Calculated properties

With r2SCAN, we obtain for GdRuO4 (space group C2/c) a single-axis rms displacement u_rms (Gd, 0 K) of 0.031 Å, a single-axis rms displacement u_rms (Ru, 0 K) of 0.030 Å and a single-axis rms displacement u_rms (O, 0 K) of 0.055 Å. With r²SCAN+rVV10, we obtain for BiMoS3 (space group Amm2) a net magnetic moment μ of 0.00 μ_B/atom. Calculations on HfMnCo2 (space group Fm-3m) with PBEsol yield a phonon-limited electrical resistivity at 300 K in the lowest-resistivity direction of 13.59 micro-ohm cm, a mean spin polarisation of the phonon-limited current of -20 %, a magnitude of the average transport spin polarization (electron–phonon scattering only) of 20 % and a highest spin polarisation of the phonon-limited conductivity along any direction of 20 %. With r2SCAN, we obtain for In substituting for Ga (site 2 of 2) in Rh4CuZnGa2 (space group P4/mmm) (1 in 8) a substitutional energy of 0.82 eV. With r2SCAN, we obtain for CsNp(PO4)2 (space group P-3) a basal-plane hole effective mass of 22 mₑ. With r2SCAN, we obtain for NdIrGe (space group Pnma) a Tc for a Coulomb pseudopotential of 0.10 with 4f moments neglected of 2.9 K and a Tc for a Coulomb pseudopotential of 0.16 with 4f moments neglected of 1.3 K. With r2SCAN, we obtain for Mg4Ir2AlSi (space group P-6m2) an unscreened Drude plasma frequency ħω_p of 5.18 eV, a smallest principal value of unscreened ħω_p of 1.82 eV, a lowest bulk plasmon energy of 16.21 eV, a solar absorptance at zero transmittance of 48 %, a luminous transmittance T_lum for a 10 nm thin film of 32 % and a hyperbolic bandwidth of 0.06 eV. Calculations on a film of L21 Co2MnAl(100) on cubic KZnF3(100) with r²SCAN+rVV10 yield a d_min (film–substrate) of 2.07 Å and a potential step due to the interface dipole of -0.565 eV. Calculations on Sc2Ti2Ni8AlGa3 (space group Cm) with SevenNet-0 (machine-learned potential) yield a transverse acoustic velocity vT in polycrystalline form of 2.336 km/s and a Debye characteristic temperature from elastic data of 325.9 K. Calculations on a native F interstitial in BaTe2F10 (space group C2/c) with HSE06 yield a (0/+) thermodynamic transition level above the valence band edge of 1.97 eV, a (0/+) thermodynamic transition level below the conduction band edge of 4.59 eV, a (-/0) thermodynamic transition level above the valence band edge of 2.38 eV and a (-/0) thermodynamic transition level below the conduction band edge of 4.18 eV. With r2SCAN, we obtain for β-Nb2C (absolute temperature 600 K) (remark: metallic, and in good metals electrons carry most of the heat; by r2SCAN, their part is 20 W/(m K) at 300 K; the lattice part leaves out scattering by electrons, so may be too high) a lattice component of thermal conductivity (κl) of 20 W/m-K, a lattice thermal conductivity κ_pure of isotopically pure material of 21 W/m-K, a lattice thermal conductivity at a grain size of 100 nm of 13 W/m-K, a lattice contribution to the thermal diffusivity of 7.4 mm²/s, a CV/V of 2.75 MJ/(m³ K) and a heat-capacity-weighted anharmonic linewidth-to-frequency ratio in percent of 0.31. Calculations on Mg2PdPt (space group Fm-3m) with r2SCAN yield a reflectance at 450 nm of 55 %, a reflectance at 550 nm of 65 %, a reflectance at 633 nm of 69 % and a reflectance at 650 nm of 70 %. Calculations on BeGeB2P4 (space group I-4) with r2SCAN yield a B0 of 125 GPa. With vdW-DF-cx, we obtain for AlNbO4 (space group P21212) ((100) biaxial strain, ε∥ = +1%, ε⊥ = 0) an energy difference ΔE with respect to the unstrained lattice of 3.151 meV atom⁻¹ and an average in-plane normal stress (+ tensile, − compressive) of 4.777 GPa. With r2SCAN, we obtain for Hf2MoRu (space group P4/mmm) a shear modulus of elasticity of 82.0 GPa, a modulus of elasticity in tension of 215 GPa, a ν of 0.31, a volumetric mass density of 13.2 g/cm3, a B of 188 GPa and an A^U of 0.05. With r2SCAN, we obtain for TcSn15Ge32Si16 (space group P-4) (remark: the magnetic order is undecided) a largest local moment of 0.79 μ_B and a magnetic polarization J of 0.00 T. Calculations on Sr3Ga2(SeO3)6 (space group R-3c) with r²SCAN shifted to the HSE06 gap yield a threshold energy for direct absorption of 1 per micrometer of 5.50 eV, a calculated absorption onset relative to the band gap of 0.14 eV, a threshold energy for direct absorption of 10 per micrometer of 5.77 eV, a direct absorption coefficient at 589 nm of 0.00 per μm and a η_max of an ideal 0.5 μm thick solar cell (direct transitions only) of 0.0 %. Calculations on Au2ZnSiS4 (space group Pmn21) (ε_biax = -3.6% in the (001) plane) with HSE06 yield a min. optical phonon freq. at Γ (imag. as negative) of -37.68 cm^-1. With r²SCAN + spin-orbit coupling, we obtain for FrLiZnPo2 (space group I-4m2) an energy separation of the spin-split valence bands of 5 meV, a k-linear spin-splitting coefficient of the valence band of 0.51 eV Å, an energy separation of the spin-split conduction bands of 1 meV and a spin-splitting strength α in the conduction band of 0.22 eV Å. Calculations on β-Ga2O3/β-AlIn0.25Ga0.75O3 on β-Ga2O3(−201) with a dielectric-dependent hybrid + spin-orbit coupling yield a CBO (β-AlIn0.25Ga0.75O3 relative to β-Ga2O3) of 0.657 eV, a calculated band gap of β-Ga2O3 of 5.050 eV and a calculated band gap of β-AlIn0.25Ga0.75O3 of 5.746 eV. With r²SCAN+rVV10, we obtain for Se83Ag17 glass (remark: a learned potential made the glass; this method failed its lab check; its conductivities tend to be low) an Allen-Feldman thermal conductivity at 300 K of 0.169 W/m-K and a thermal diffusivity α at 300 K of 0.112 mm²/s. With r²SCAN+rVV10, we obtain for Rb2Cr2US6 (space group C2/m) an energy above the hull (EAH) of 25 meV atom⁻¹, a cohesive energy of the solid of 4.47 eV per atom, a volumetric mass density of 4.31 g/cm3 and a formation energy with SOC of -1.417 eV per atom. With HSE06, we obtain for the (110) GdCu2O4 surface (space group C2/c) (top layer half a plane of Cu, then GdO, from the bulk band edges) a surface electron affinity of 4.27 eV. With r²SCAN+rVV10, we obtain for Cd2Sn2Sb3As (space group C2) (at 300 K) an a-axis lattice thermal conductivity of 4.4 W/m-K, a κph ∥ b of 4.5 W/m-K and a phonon thermal conductivity parallel to c of 4.3 W/m-K. With r2SCAN, we obtain for Bi3TiO7 (space group C2221) a Drude plasma frequency of 1.42 eV, a Fermi velocity vF (rms) of 1.66 ×10⁵ m/s, a ρ0λ product of 42.8 ×10⁻¹⁶ Ω m², a minimum plasma frequency of 1.20 eV, a ħω_p (max) of 1.73 eV and a product of bulk resistivity and mean free path (ρ0λ) along the optimal axis of 31.9 ×10⁻¹⁶ Ω m². Calculations on ZrNiRhPt (space group Pmmm) with r2SCAN yield an electron occupation of the 5d subshell per platinum atom of 8.9 and a barycentre of the filled part of the Pt 5d band referenced to the Fermi energy of -3.87 eV. With r²SCAN+rVV10, we obtain for Be3SiPS2Cl3 (space group Pna21) a net magnetic moment μ of 0.00 μ_B/atom. With r2SCAN, we obtain for ordered Ba0.25Ca0.75Mg2 (space group R3m) an ε2^inter(3 eV) of 6.5 and an ε2^inter(5 eV) of 2.2. Calculations on Ba3FeRu2O9 (space group P63/mmc) with r2SCAN yield a largest local moment of 3.77 μ_B, a magnetic polarization J of 0.00 T, a magnitude of the spin polarisation of the Fermi-level density of states of 0.00 % and an energy change from FM to the most stable non-FM ordering of -15 meV per magnetic atom. Calculations on Fe2AlB2 (space group Cmmm) (+1.2% uniaxial strain along [100]) with PBEsol+DMFT yield a highest long-lived on-site d-electron moment in the paramagnetic (PM) phase of 0.736 μ_B, a max. d-shell μ_inst of 1.799 μ_B and a mass enhancement factor of 2.249. With r²SCAN+rVV10, we obtain for P6/mmm VB2(10-12) on I-42d AgAlTe2(110) a d_min (film–substrate) of 2.13 Å and a potential step due to the interface dipole of -0.600 eV. With ωB97X, we obtain for zinc-blende ZnS (ε_biax = -0.5% in the (111) plane) a calculated minimum direct band gap of 8.058 eV. In the lab, unstrained ZnS (cubic, F-43m) shows a band gap of 3.68 eV (298 K).